r²SCAN predicts that Sc₃NiAl₂C (space group Fd3̄m) has a principal EFG component Vzz at the Sc site of -4.83 ×10²¹ V/m², a (Vxx − Vyy)/Vzz at the Sc site of 0.48, a size of the Sc NMR quadrupolar coupling CQ of 25.7 MHz, a Sc NQR frequency ν_NQR (highest line) of 5.37 MHz, a principal EFG component Vzz at the Ni site of 2.02 ×10²¹ V/m² and a (Vxx − Vyy)/Vzz at the Ni site of 0.00.
rev-vdW-DF2 gives PNBr2 (space group Cmc21) a directionally averaged hole effective mass (harmonic mean) of 1.745 mₑ.